DFT-r2SCAN run on La2NiSi3 in Fmmm finished: interband ε2 (0.5 eV) = 30, interband ε2 (0.75 eV) = 21, interband ε2 (1 eV) = 16, interband ε2 (1.25 eV) = 15, interband ε2 (1.5 eV) = 22, interband ε2 (2 eV) = 18
DFT-r2SCAN run on Al5Co6W in Cmmm finished: elastic constant (C44) = 139 GPa, elastic constant (C55) = 148 GPa, elastic constant (C66) = 82.7 GPa
DFT-r2SCAN run on a-Zr0.7Ta0.14Si0.16 (remark: a learned potential made the glass) finished: harmonic heat capacity (100 K) = 0.178 J/(g K), harmonic heat capacity (150 K) = 0.216 J/(g K), harmonic heat capacity (200 K) = 0.235 J/(g K), harmonic heat capacity (250 K) = 0.245 J/(g K), harmonic heat capacity (300 K) = 0.251 J/(g K), harmonic heat capacity (400 K) = 0.258 J/(g K)
DFT-r2SCAN run on BaCdLaNbO6 in P1 finished: hole mass (at 12° from the normal to the bc plane) = 0.71 m_e, hole mass (at 12° from [01−1]) = 0.94 m_e, hole mass (at 4° from [011]) = 20 m_e